Task: estimate the r²SCAN result for La2MnCo3As4 (#115).
Answer: fractional change in magnetic moment per fractional change in volume 0.89 and hydrostatic bulk modulus 99.1 GPa

Task: estimate the r²SCAN result for Mn3CuAl4 (P4/mmm).
Answer: partial DOS of Mn 3d states at EF per eV and Mn atom 0.54, partial DOS of Cu 3d states at EF per eV and Cu atom 0.046 and partial DOS of Al 3p states at EF per eV and Al atom 0.16